According to r²SCAN+rVV10, 6H SiC (0001)B on a hexagonal MoTe2 (0001) substrate has a work of separation per unit area of 0.704 J m-2, a minimum interfacial distance of 2.64 Å and an interface dipole potential step ΔV of 0.618 eV.

At the r²SCAN+rVV10 level, Bi2Se3 (0001) on a TlInTe2 (100) substrate, lattice match 2 shows a work of separation per unit area of 0.221 J m-2, a minimum interfacial distance of 3.54 Å and an interface dipole potential step ΔV of 0.0470 eV.

At the r²SCAN+rVV10 level, F-43m GaSb(110) on I-42d CuGaSe2(101) shows a work of separation per unit area of 0.628 J m-2, a minimum interfacial distance of 2.46 Å and an interface dipole potential step ΔV of -0.157 eV.

At the r²SCAN+rVV10 level, YPt3 (111) on a Bi (0001) substrate shows a work of separation per unit area of 1.82 J m-2, a minimum interfacial distance of 2.66 Å and a Φ(film) − Φ(substrate) of 0.230 eV.

At the r²SCAN+rVV10 level, the interface between Au (001) and TiO2-terminated BaTiO3 (001) (remark: this method failed a lab check: a work of adhesion's change between two substrates) shows an interface separation energy of 1.00 J m-2, a min(W_sep, 2γ_metal) of 1.00 J m-2 and a wetting angle θ of 107 °.

At the r²SCAN+rVV10 level, Bi2O2Se (103) on a GaSb (110) substrate shows a work of separation per unit area of 0.67 J m-2 and a minimum interfacial distance of 1.88 Å.

At the r²SCAN+rVV10 level, Ti2AlC (0001) on a SrCaGe (001) substrate (remark: this method failed a lab check: work of separation) shows a work of separation per unit area of 1.94 J m-2.

According to r²SCAN+rVV10, Pt (111) on a NiSi (111) substrate has a work of separation per unit area of 4.50 J m-2, a minimum interfacial distance of 2.25 Å and a Φ(film) − Φ(substrate) of 0.985 eV.

At the r²SCAN+rVV10 level, CuAu3 (111) on a Ho (0001) substrate shows a work of separation per unit area of 3.36 J m-2, a minimum interfacial distance of 2.80 Å and a Φ(film) − Φ(substrate) of 1.92 eV.

At the r²SCAN+rVV10 level, KZnF3 (100) on a SrTiO3 (100) substrate shows a work of separation per unit area of 1.94 J m-2, a minimum interfacial distance of 1.97 Å and an interface dipole potential step ΔV of 1.61 eV.

At the r²SCAN+rVV10 level, ZrB2 (11-20) on a Lu2WO6 (100) substrate (remark: this method failed a lab check: work of separation) shows a work of separation per unit area of 1.90 J m-2.

At the r²SCAN+rVV10 level, CoSi2 (111) on a WB (001) substrate shows a work of separation per unit area of 3.55 J m-2, a minimum interfacial distance of 2.00 Å and a Φ(film) − Φ(substrate) of 0.53 eV.

At the r²SCAN+rVV10 level, Pt2Ge3 (100) on a Mo3Ge (111) substrate shows a work of separation per unit area of 4.20 J m-2 and a minimum interfacial distance of 2.50 Å.

At the r²SCAN+rVV10 level, MoC (10-10) on a Zn2SnO4 (010) [spinel (110)] substrate (remark: this method failed a lab check: work of separation) shows a work of separation per unit area of 2.37 J m-2.

At the r²SCAN+rVV10 level, the interface between Ag (001) and Hf-terminated SrHfO3 (101) (remark: this method failed a lab check: a work of adhesion's change between two substrates) shows an interface separation energy of 1.17 J m-2, a min(W_sep, 2γ_metal) of 1.17 J m-2 and a wetting angle θ of 96 °.

At the r²SCAN+rVV10 level, LiZn (100) on a MgMoN2 (10-14) substrate, lattice match 2 (remark: this method failed a lab check: work of separation) shows a work of separation per unit area of 2.19 J m-2.